Simulation summary

We ran r²SCAN+rVV10 on BiLaSr [I4/mmm, tetragonal] and found that its strontium electric field gradient (Vzz) is -1.44 ×10²¹ V/m², its Sr quadrupolar asymmetry parameter ηQ is 0.00, its Sr quadrupolar coupling magnitude is 10.7 MHz, its highest-frequency Sr NQR line is 1.78 MHz, its lanthanum electric field gradient (Vzz) is -11.1 ×10²¹ V/m² and its La quadrupolar asymmetry parameter ηQ is 0.84.